First-principles data

Task: estimate the LAK result for ScGaN2 [Cm].
Answer: volume of the unit cell 258.1 Å³ and number of formula units Z 6

Q: What does DFT-HSE06 give for MgSc7Rh2Ag6 [I4mm]?
A: The unit cell volume (Z = 2) is 608.6 Å³.

Task: estimate the CHGNet 0.3.0+D3(BJ) (machine-learned potential) result for C<sub>5</sub>H<sub>10</sub>N<sub>2</sub>O<sub>6</sub> [P2<sub>1</sub>] (remark: doubtful: it relaxed to a cell whose proportions differ from the given one's by over 8%).
Answer: conventional cell volume 395.5 Å³ and number of formula units Z 2

Task: estimate the DFT-PBE result for AlF<sub>6</sub>LiSr [F-43m].
Answer: cell volume V (36 atoms) 454.0 Å³

Task: estimate the DFT-r2SCAN result for Ti2SiN4 [Imma].
Answer: unit cell volume 558.9 Å³ and number of formula units Z 8

Task: estimate the PET-OMAD-S (machine-learned potential) result for NaCl-type CaSe.
Answer: volume of the conventional unit cell 202.0 Å³ and number of atoms in the cell 8

Task: estimate the r2SCAN+rVV10 result for As<sub>2</sub>Au<sub>2</sub>NaRb<sub>3</sub> [Pm].
Answer: unit cell volume 239.1 Å³ and number of formula units Z 1

Q: What does PBE+U give for thortveitite (Sc2Si2O7) [C2/m]?
A: The conventional cell volume (22 atoms) is 259.4 Å³ and the volume per atom is 11.79 Å³.

Q: What does PET-OMAD-S (machine-learned potential) give for LuPdAl [Pnma]?
A: The cell volume (Z = 4) is 222.7 Å³.

Task: estimate the PET-MAD-S 1.6 (machine-learned potential) result for Mg2Sc2Hf [I4/mmm].
Answer: unit cell volume (10 atoms) 234.4 Å³

Q: What does DFT-HSE06 give for Bi<sub>2</sub>GeIn<sub>4</sub>Te [I-42m]?
A: The unit-cell volume is 570.5 Å³, the number of atoms in the cell is 16 and the volume per atom is 35.66 Å³.

Task: estimate the MACE-MPA-0 (machine-learned potential) result for As<sub>3</sub>Ga<sub>5</sub>N<sub>2</sub> [C2].
Answer: cell volume V 366.5 Å³ and number of formula units Z 2

Task: estimate the MACE-MPA-0 (machine-learned potential) result for Ba2Pt6GeAs [R-3m].
Answer: unit cell volume (hexagonal axes) 666.7 Å³, number of formula units Z 3 and volume per atom 22.22 Å³

Q: What does r2SCAN+rVV10 give for BrIN<sub>2</sub>Th<sub>2</sub> [P4mm]?
A: The unit-cell volume is 143.4 Å³, the number of formula units Z is 1 and the volume per atom is 23.90 Å³.

Q: What does HSEsol give for Ag<sub>2</sub>CaTe<sub>2</sub> [P-3m1]?
A: The cell volume V is 133.1 Å³ and the number of atoms in the cell is 5.

Task: estimate the r2SCAN+rVV10 result for AgBiP2S6 [P-1].
Answer: cell volume (Z = 2) 438.2 Å³ and volume per atom 21.91 Å³

Task: estimate the PET-OMAD-S (machine-learned potential) result for AlGa<sub>3</sub>P<sub>3</sub>Sb [Pmm2].
Answer: volume of the unit cell 176.7 Å³ and number of atoms in the cell 8

Task: estimate the DFT (LDA) result for InLaZn<sub>3</sub> [I4mm].
Answer: cell volume V (10 atoms) 197.6 Å³ and volume per atom 19.76 Å³

Q: What does DFT-PBEsol give for Bi<sub>2</sub>Te<sub>3</sub> [I4<sub>1</sub>md]?
A: The unit cell volume is 720.9 Å³ and the number of atoms in the cell is 20.

Task: estimate the DFT (LDA) result for S<sub>2</sub>Zr [Pbca].
Answer: unit cell volume 451.7 Å³ and number of atoms in the cell 24

Task: estimate the r2SCAN+U result for HfMg<sub>2</sub>O<sub>6</sub>Ti [R3].
Answer: unit-cell volume (hexagonal axes) 325.2 Å³ and number of formula units Z 3

Task: estimate the DFT-r2SCAN result for RbClF2 [R-3m].
Answer: cell volume (hexagonal axes, Z = 3) 310.3 Å³ and volume per atom 25.86 Å³

Q: What does HSE06+D3 give for LiSbZn [P6<sub>3</sub>mc]?
A: The cell volume V (Z = 2) is 114.2 Å³.

Task: estimate the PET-MAD-S 1.6 (machine-learned potential) result for AgBiF4 [Cmmm].
Answer: cell volume 217.7 Å³ and number of formula units Z 2